BeZnGe<sub>2</sub>As<sub>4</sub> (space group I-4, tetragonal) / r²SCAN / density: 5.09 g/cm³ / energy above competing phases: 9 meV/atom / cohesive energy: 3.28 eV/atom
ZnMn(SeO4)2 (space group I-4m2) / r2SCAN+U / Neel temperature: 11 K / mean field temperature: 24 K / Curie Weiss temperature: -32 K
BiIn<sub>2</sub>SbTe<sub>6</sub>, free-standing 2D crystal / r2SCAN+rVV10 (remark: doubtful) / ionization potential: 5.14 eV
Ag<sub>2</sub>Au<sub>4</sub>In<sub>3</sub> (space group C2/m, monoclinic) / r²SCAN / elastic constant (C44): 25.1 GPa / elastic constant (C55): 24.0 GPa / elastic constant (C66): 33.1 GPa / elastic constant (C15): -19.8 GPa / elastic constant (C25): -4.0 GPa / elastic constant (C35): 2.6 GPa
AgMnAs<sub>2</sub>O<sub>7</sub> (space group C2, monoclinic) / r2SCAN+U / field gradient Vzz (As): 12.0 ×10²¹ V/m² / field gradient's asymmetry (As): 0.72 / quadrupole coupling size (As): 90.0 MHz / highest NQR line (As): 48.8 MHz
AgZnGaS<sub>3</sub> (space group I-42d, tetragonal), neutral V<sub>Ag</sub>, Ag-rich growth conditions / r2SCAN+rVV10 / defect formation energy: 1.02 eV
AuIn<sub>8</sub>Sn<sub>2</sub> (space group C2/m, monoclinic) / r²SCAN / elastic constant (C44): 8.3 GPa / elastic constant (C55): 8.5 GPa / elastic constant (C66): 8.9 GPa / elastic constant (C15): 0.3 GPa / elastic constant (C25): -3.3 GPa / elastic constant (C35): 1.2 GPa
(0 0 1) AgTa<sub>2</sub>F<sub>12</sub> surface (space group P-1, triclinic), outermost layer F, subsurface F and TaF / r2SCAN+rVV10 / outer atoms move out from slab middle (F): 0.01 Å
K<sub>4</sub>Pt<sub>3</sub>Bi<sub>2</sub> (space group P-62m, hexagonal) / r²SCAN / energy of formation: -0.25 eV per atom
Pd<sub>8</sub>Pt<sub>2</sub>Ge (space group C2/m, monoclinic) / r²SCAN / calculated band gap: 0.00 eV
(2 1 1) A15 Nb<sub>3</sub>Te surface / LDA / work function: 4.03 eV
ordered Sn<sub>0.5</sub>Si<sub>0.5</sub>O<sub>2</sub> (space group Cmcm, orthorhombic) / r²SCAN / electronic permittivity by r2SCAN: 3.26